DFT results

Compound	Symmetry	Theory	Isochoric heat capacity (50 K) [J/(mol K)]	Isochoric heat capacity (100 K) [J/(mol K)]	Isochoric heat capacity (200 K) [J/(mol K)]	Isochoric heat capacity (298 K) [J/(mol K)]	Isochoric heat capacity (600 K) [J/(mol K)]	Isochoric heat capacity (1000 K) [J/(mol K)]
Ba2MgAsP	Cmc2_1	r²SCAN+rVV10	47.0	86.5	112.0	118.5	123.0	124.0